[r2SCAN] GdPaZr4O12 (C2/m): unit cell volume (36 atoms) = 421.6 Å³, volume per atom = 11.71 Å³
[MACE-MPA-0 (machine-learned potential)] K2TaNbO6 (Imm2): unit cell volume (20 atoms) = 268.1 Å³
[PBEsol] Cs4Li2InGaCl12 (I4/mmm): unit cell volume = 1080 Å³, number of atoms in the cell = 40
[r2SCAN+rVV10] Al2SiTe (I-42d): unit cell volume = 419.5 Å³, number of formula units Z = 4
[AM05] hcp Mg (P63/mmc): unit cell volume (2 atoms) = 45.13 Å³
[SCAN+rVV10] Ba2Mg3Ge (R-3m): unit cell volume (hexagonal axes, 18 atoms) = 530.3 Å³, volume per atom = 29.46 Å³
[PBE] Ba2GdInSe5 (Cmc21): unit cell volume (Z = 4) = 1115 Å³
[PET-OMAD-S (machine-learned potential)] GaAlSb2 (P-4m2): unit cell volume = 115.3 Å³, number of formula units Z = 1
[PBEsol] Cu2Cd3Sn (Cmmm): unit cell volume (12 atoms) = 217.8 Å³
[HSE06+D3] BaAg2O2 (I41/amd): unit cell volume = 354.8 Å³, number of atoms in the cell = 20, volume per atom = 17.74 Å³
[r2SCAN+rVV10] WMo2O7 (P63): unit cell volume = 667.8 Å³, number of atoms in the cell = 60
[r2SCAN] TiCrAlC (P-3m1): unit cell volume = 100.0 Å³, number of atoms in the cell = 8